First-principles data

At the DFT-r2SCAN level, rhombohedral Zr₃Fe₈Cd (space group R3m) shows a transport spin polarization of 40 %, a min. plasma freq. over all directions of 2.11 eV, a max. eigenvalue of the ω_p tensor of 2.71 eV, a ρλ product of 19.9 10⁻¹⁶ Ω m², a ρ × λ (best axis) of 18.0 10⁻¹⁶ Ω m² and a ρλ figure of merit along the least favorable axis of 25.3 10⁻¹⁶ Ω m².

According to DFT-r2SCAN, orthorhombic MnCo₂B₄ (space group Immm) has a transport spin polarization of 0.0 %, a min. plasma freq. over all directions of 2.39 eV, a max. eigenvalue of the ω_p tensor of 3.29 eV, a ρλ product of 18.7 10⁻¹⁶ Ω m², a ρ × λ (best axis) of 14.5 10⁻¹⁶ Ω m² and a ρλ figure of merit along the least favorable axis of 26.6 10⁻¹⁶ Ω m².